DFT results

| formula | symmetry | method | volume of the unit cell (Z = 4) [Å³] |
|---|---|---|---|
| Ti2GeO5 | Pnma | r2SCAN+U | 369.3 |